Ca2MgN (R-3m, #166); r2SCAN meta-GGA; r2SCAN electron-phonon resistivity at 300 K in the lowest-resistivity direction, including any SOC correction: 13.09 micro-ohm cm; electron–phonon resistivity ρe-ph at 300 K times mass density: 40.1 μΩ cm g/cm³